optB88-vdW run on tetragonal Hf2CN [P4/mmm] finished: unit cell volume (Z = 1) = 48.35 Å³
r²SCAN run on rhombohedral CrAgTe2 [R-3m] finished: cell volume V (hexagonal axes) = 346.0 Å³, number of formula units Z = 3, volume per atom = 28.84 Å³